First-principles data

DFT-r2SCAN gives tetragonal Ni15 Sn4 Zn1 [P4/mmm] a magnetic moment per formula unit of 2.4 μB.

r2SCAN+U+rVV10 gives triclinic Cl2 Cu1 Fe1 I2 [P1] a total magnetic moment per formula unit of 0.00 Bohr magnetons.

DFT-r2SCAN gives monoclinic As1 Cr2 O6 [C2/m] a magnetic moment of 0.00 μB/formula unit.

DFT-PBEsol gives Ir2Ni [C2/m] a magnetic moment of 0.03 μB per formula unit.

DFT-r2SCAN predicts that rhombohedral As1 O7 V3 [R3m] (remark: another spin order may be lower) has a total magnetic moment of 6.01 μB/formula unit.

DFT-HSE06 gives Al2O3 [Pna21] a net magnetic moment of 0.00 μB/formula unit.

DFT-r2SCAN gives monoclinic Co1 Hf2 Si2 [C2/m] a total spin moment of 0.00 μB/formula unit.

DFT-r2SCAN gives orthorhombic La6 Pd3 Sn2 Zn1 [Amm2] a magnetic moment of 0.00 μB/formula unit.

DFT-r2SCAN gives cubic B1 C3 Th4 [Pm-3m] a total magnetic moment of 0.00 μB per formula unit.

DFT-r2SCAN gives tetragonal Sr<sub>3</sub>SiO<sub>5</sub> (tristrontium silicate) [I4/mcm] a net moment of 0.00 μB/formula unit.

r2SCAN+rVV10 gives Ti3Mo2 [I4/mmm] (remark: the magnetic order is undecided) a total magnetic moment of 0.59 μB per formula unit.

DFT-PBEsol gives hexagonal B4 Cr1 Fe1 [P6/mmm] (remark: another spin order may be lower) a magnetic moment of 1.87 μB per formula unit.

DFT-r2SCAN gives tetragonal As2 Cu5 Li1 Se8 [P-4] a magnetic moment per formula unit of 0.00 μB.

PBE0 gives cubic B3 Ga2 Lu3 O12 [Ia-3d] a magnetic moment of 0.00 μB per formula unit.

r2SCAN+rVV10 predicts that monoclinic NaNO<sub>3</sub> (sodium nitrate) [P2<sub>1</sub>/m] has a magnetic moment of 0.00 μB per formula unit.

DFT-r2SCAN gives cubic Co1 Ti1 [Pm-3m] (remark: not the ground state) a magnetic moment of 0.89 μB per formula unit.

DFT-HSE06 gives tetragonal Mg1 Te2 Zn1 [I-42d] a net moment per formula unit of 0.00 μB.

DFT-PBE predicts that hexagonal B6 H6 Ti5 [P-6m2] has a magnetic moment per formula unit of 0.00 μB.

DFT-PBE gives orthorhombic Cs2 Li2 Se4 Sn1 [Ibam] a total magnetic moment of 0.00 μB/formula unit.

DFT-r2SCAN predicts that orthorhombic Ag1 Sb1 Te1 [Pnma] has a total spin moment per formula unit of 0.00 μB.

DFT-PBEsol gives cubic MoTe<sub>2</sub> (molybdenum ditelluride) [Pa-3] (remark: another spin order may be lower) a M<sub>tot</sub> of 2.02 μB per formula unit.

DFT-PBE predicts that tetragonal Cs1 P2 Rh2 [I4/mmm] has a magnetic moment per formula unit of 0.00 μB.

r2SCAN+rVV10 gives rhombohedral Cl1 I1 Ni1 O8 [R3] (remark: another spin order may be lower) a magnetic moment per formula unit of 2.00 μB.

DFT-PBE gives Li3Ga8 [Immm] a net magnetic moment of 0.00 μB/formula unit.

DFT-r2SCAN gives tetragonal Cr2 Nb1 O3 [P4/mmm] a total magnetic moment per formula unit of 0.00 Bohr magnetons.

LAK gives trigonal Mo1 S2 Te2 V1 [P3m1] (remark: another spin order may be lower) a total magnetic moment of 0.92 μB per formula unit.

r2SCANh predicts that rhombohedral Ge3 Hf1 Mg1 O9 [R-3] has a total magnetic moment per formula unit of 0.00 Bohr magnetons.

DFT-r2SCAN predicts that GaP (gallium phosphide) has a net moment of 0.00 μB/formula unit.

AM05 gives rhombohedral Hf3 O8 V1 [R-3m] (remark: another spin order may be lower) a total spin moment of 1.00 μB/formula unit.

DFT-r2SCAN predicts that orthorhombic Ac1 O4 V1 [Cmce] has a magnetic moment per formula unit of 0.00 μB.

r2SCAN+D4 gives hexagonal Ga2 Pt1 Te7 V2 [P6<sub>3</sub>/mmc] a total magnetic moment per formula unit of 0.00 Bohr magnetons.

DFT-r2SCAN predicts that cubic Al1 Cr4 Nb1 [F-43m] has a total spin moment of 0.00 μB per formula unit.